Calculated properties

With r2SCAN+rVV10, we obtain for LaSbAs₂ (Cm, #8) a cell volume per atom of 26.3 Å³/atom.
Calculations on Au₅Ag (Cmmm, #65) (-0.5% uniaxial strain along [010]) with EAM (force field) yield a cell volume per atom of 16.9 Å³/atom.
With DFT-r2SCAN, we obtain for Cu₆ZnIn (P6̄m2, #187) a cell volume per atom of 12.9 Å³/atom.
With r2SCAN+D3(BJ), we obtain for Zr₂TiN₃ (Immm, #71) a cell volume per atom of 11.2 Å³/atom.
Calculations on Ta7W (Pm-3) with revTPSS yield a cell volume per atom of 17.8 Å³/atom.
Calculations on Nb3Te (Pm-3n) with MS-PBEl yield a cell volume per atom of 18.1 Å³/atom.
Calculations on BaDyFe4O7 (P1) with r2SCAN+U yield a cell volume per atom of 13.9 Å³/atom.
Calculations on BaCaGa₄ (Imm2, #44) with DFT-r2SCAN yield a cell volume per atom of 23.6 Å³/atom.
With r2SCAN+rVV10, we obtain for Ag₇Te₃Se (Cm, #8) a cell volume per atom of 24.1 Å³/atom.
Calculations on Mg₃HfZr₂Ir₃Al₃ (Imm2, #44) with DFT-PBEsol yield a cell volume per atom of 16.3 Å³/atom.
With BEEF-vdW, we obtain for La₂NiGa₃ (Pmm2, #25) a cell volume per atom of 23.0 Å³/atom.
With DFT-r2SCAN, we obtain for GaAl3Sb3As (Pmm2) (+0.75% biaxial strain in the (100) plane) a cell volume per atom of 27.9 Å³/atom.